Computed values

With TPSS, we obtain for In2BP3 (I-4m2, no. 119) a volume of the unit cell of 248.3 Å³ and a number of formula units Z of 2.

Calculations on BaSrCd4As4 (P-3m1) with PET-OMat-S+D3(BJ) (machine-learned potential) yield a volume of the unit cell of 261.8 Å³ and a number of atoms in the cell of 10.

Calculations on TaOsRb2O6 (Fm-3m, no. 225) with DFT-r2SCAN yield a volume of the unit cell (40 atoms) of 507.2 Å³ and a volume per atom of 12.68 Å³.

With rev-vdW-DF2, we obtain for AlPS4 (P222, no. 16) a volume of the unit cell (12 atoms) of 300.4 Å³ and a volume per atom of 25.03 Å³.